DFT results

[PBEsol] Pb₂AlNbO₆ (Fm3̄m, No. 225): one-third of the trace of the high-frequency dielectric tensor = 6.861, zero-frequency electronic refractive index (directional average) = 2.619, birefringence Δn (n_e − n_o) = 0.000
[r2SCAN+U] LaYNpO₆ (P3̄1c, No. 163): distance between the nearest neptunium and oxygen atoms = 2.07 Å, distance between the nearest yttrium and oxygen atoms = 2.26 Å, distance between the nearest lanthanum and oxygen atoms = 2.47 Å
[r2SCAN with HSE06 band edges] barium zirconium oxide (BaZrO₃) (R3̄c, No. 167), missing Zr atom (v_Zr), at the defect's most favorable μ limit: energy of formation for net charge +1 with the electron chemical potential at the VBM = 4.75 eV, energy of formation for net charge 0 with the electron chemical potential at the VBM = 6.08 eV, energy of formation for net charge -1 with the electron chemical potential at the VBM = 7.75 eV, energy of formation for net charge -2 with the electron chemical potential at the VBM = 9.76 eV, energy of formation for net charge -4 with the electron chemical potential at the VBM = 11.69 eV
[HSE06] YbLa2O4I (P4/mmm), +2% biaxial strain in the (001) plane (remark: 4f levels left out): computed band-gap energy = 3.94 eV
[r2SCAN] LaPd₅Ga₂ (Immm, No. 71): volume-normalized absorption cross section of a small nanosphere in water (400–700 nm) = 16 μm²/μm³, volume-normalized absorption cross section of a small nanosphere in water (700–1350 nm) = 5.1 μm²/μm³
[r2SCAN+rVV10 with HSE06 band edges] film of cubic AlP (110) on monoclinic AlNbO₄ (201̄), coincidence cell 2: valence band lineup (AlP measured from AlNbO₄) = 1.93 eV, conduction band lineup (AlP measured from AlNbO₄) = -0.917 eV
[MS-B86bl] ZrZnInAl (Pmmm, No. 47): formation enthalpy = -0.40 eV per atom
[r2SCAN with HSE06 band edges] Ba₄La₃F₁₇ (P1, No. 1), missing Ba atom (v_Ba), Wyckoff position 1a (0.04, 0.63, 0.79) (remark: further charges may be stable): unpaired electron number in the q = -1 state = 1, unpaired electron number in the q = -2 state = 0.00
[r2SCAN] Sr₂Mg(BO₃)₂ (R3̄m, No. 166): Mg quadrupolar coupling magnitude = 1.02 MHz, frequency of the uppermost Mg NQR line = 0.305 MHz, electric field gradient V_zz at B = 2.74 ×10²¹ V/m², EFG asymmetry parameter η at the B site = 0.00, B quadrupolar coupling magnitude = 2.69 MHz, frequency of the uppermost B NQR line = 1.34 MHz
[r2SCAN] LaMgSi (I4/mmm, No. 139): Mg quadrupolar coupling magnitude = 1.22 MHz, frequency of the uppermost Mg NQR line = 0.330 MHz, electric field gradient V_zz at Si = 1.56 ×10²¹ V/m², EFG asymmetry parameter η at the Si site = 0.00
[r2SCAN] Sc₂Ga (P6₃/mmc, No. 194): net magnetization = 0.17 T, degree of spin polarisation at the Fermi energy = 77 %
[AM05] Y₄Au₃Li (P4/mmm, No. 123): formation enthalpy = -0.61 eV per atom
[r2SCAN with HSE06 band edges] K2Ag4S3 (C2/m), Ag on K's site, site 4i at 0.31 0 0.16, in the growth that favours it most: energy of formation for net charge 0 with the electron chemical potential at the VBM = 1.06 eV
[r2SCAN] Ti₈NbMo₂ (C2/m, No. 12) (remark: metallic, and in good metals electrons carry most of the heat): B/G = 4.22, compressional wave velocity = 5.22 km/s, transverse wave speed c_T = 2.21 km/s, Debye-averaged speed of sound = 2.50 km/s, characteristic Debye temperature Θ = 291 K, κ_ph,min = 0.82 W/m·K
[r2SCAN+rVV10] Cu2ZnSnTe3Se (Cm): mean force-constant self-term for Cu = 70 N/m, mean force-constant self-term for Zn = 83 N/m, mean force-constant self-term for Sn = 148 N/m, mean force-constant self-term for Te = 126 N/m, mean force-constant self-term for Se = 124 N/m
[BEEF-vdW] ZrTi₄Fe₅ (P4/mmm, No. 123), neutral missing Ti atom (v_Ti) (site 1 of 2), relative to the pure elements, supercell of 40 atoms (remark: doubtful: it includes the strain energy of another functional's geometry): defect formation enthalpy ΔH_f = 3.95 eV
[r2SCAN] Sc₄MgRu₃ (P4/mmm, No. 123) (remark: metallic, and in good metals electrons carry most of the heat): B/G = 2.04, compressional wave velocity = 5.19 km/s, transverse wave speed c_T = 2.83 km/s, Debye-averaged speed of sound = 3.15 km/s, characteristic Debye temperature Θ = 356 K, κ_ph,min = 0.87 W/m·K
[r2SCAN+rVV10] Td-WTe₂ (001) on an orthorhombic P (010) substrate: shortest nearest-neighbor distance across the interface = 3.54 Å, interface dipole = -0.14 eV
[r2SCAN] NiAsSe (P213): reflectance (λ = 450 nm) = 53 %, reflectance (λ = 550 nm) = 47 %, reflectance (λ = 633 nm) = 46 %, reflectance (λ = 650 nm) = 46 %
[HSE06 + spin-orbit coupling] Cu₃PSe₂S₂ (Pmn2₁, No. 31): S (undoped, 900 K) = -53 uV/K
[r2SCAN+rVV10] C₂₁H₁₅ClO₂S (P1̄, No. 2): electric field gradient V_zz at S = -20.0 ×10²¹ V/m², EFG asymmetry parameter η at the S site = 0.18, S quadrupolar coupling magnitude = 33.5 MHz, frequency of the uppermost S NQR line = 16.8 MHz, electric field gradient V_zz at Cl = 34.8 ×10²¹ V/m², EFG asymmetry parameter η at the Cl site = 0.06
[r2SCAN] TlIn(CO₃)₂ (C2/c, No. 15): density-of-states mass of conduction electrons = 3.3 m_e, effective density of states at the conduction band edge at 300 K = 1.5e+20 cm^-3, ΔE to next CB = 0.04 eV, hole mass = 7.0 m_e, hole DOS effective mass = 13 m_e, effective density of states for holes at T = 300 K = 1.1e+21 cm^-3
[r2SCAN] aluminum monophosphide (AlP) (P4₂/mnm, No. 136): specific heat capacity at constant volume c_V (T = 298 K) = 0.709 kJ/(kg K)
[r2SCAN + spin-orbit coupling] barium fluorozirconate (BaZrF₆) (Cmme, No. 67), conduction electrons (remark: The electrons are so heavy that they may hop rather than move in bands, which the calculation assumes): S at carrier concentration 1e+18 cm⁻³ and T = 600 K = -812 uV/K, S at carrier concentration 1e+19 cm⁻³ and T = 600 K = -613 uV/K, S at carrier concentration 1e+20 cm⁻³ and T = 600 K = -415 uV/K, S at carrier concentration 1e+21 cm⁻³ and T = 600 K = -215 uV/K